PBE predicts that trigonal KNi2TeO6 in P312, no. 149 has a volume of the unit cell (Z = 1) of 152.5 Å³ and a volume per atom of 15.25 Å³. r2SCAN predicts that Bi2RuAlO6 in R-3 has a cell volume V (hexagonal axes, 30 atoms) of 350.2 Å³. r2SCAN predicts that orthorhombic GaIn4Sb5 in Imm2, no. 44 has a volume of the conventional unit cell of 678.0 Å³ and a number of formula units Z of 2. PBEsol gives orthorhombic ordered Sr0.5Ca0.5Y2O4 in Amm2, no. 38 a volume of the conventional unit cell of 398.2 Å³ and a number of atoms in the cell of 28.